First-principles data

1. Ca3NpN4 (I4/mmm): DFT (r2SCAN) average electron effective mass 4.40 m_e
2. InS (Immm): r2SCAN+rVV10 average electron effective mass 0.31 m_e [measured: InS (orthorhombic, Pnnm): electron mass 0.4 m_e]
3. Y2CuGe4O12 (P-1): DFT (r2SCAN) average electron effective mass 8.30 m_e
4. C6H6S6 (P21/c), +2.4% uniaxial strain along [010], other dimensions held: r2SCAN+D4 average electron effective mass 1.64 m_e
5. C15H10Br2O (P-1): r2SCAN+rVV10 average electron effective mass 3.80 m_e
6. SrLaAuSTe2 (Cmcm): LMBJ average electron effective mass 0.49 m_e
7. Ba8Sb4OF2 (I4/mmm): r2SCAN+rVV10 average electron effective mass 0.59 m_e
8. Na3Co(NO2)6 (R-3): r2SCAN+U average electron effective mass 4.30 m_e
9. BaAg4Se3 (Cmcm): DFT (r2SCAN) average electron effective mass 0.21 m_e
10. C10H6Te2 (P-1): r2SCAN+D3(BJ) (remark: doubtful: the cell isn't fully relaxed) average electron effective mass 1.71 m_e
11. Ba2Fe2O5 (C2/c): r2SCAN+U average electron effective mass 29.00 m_e
12. NbOI2 (C2/m): DFT (LDA) (remark: doubtful) average electron effective mass 0.41 m_e
13. NaCuSe (P63/mmc): hybrid DFT (HSE06) average electron effective mass 0.14 m_e
14. Lu2Si2O7 (P-1): DFT (r2SCAN) average electron effective mass 0.49 m_e
15. CdMnGa4S8 (P-4): DFT (r2SCAN) average electron effective mass 0.48 m_e
16. NaLi2ScP2 (P-3m1): DFT (r2SCAN) average electron effective mass 0.58 m_e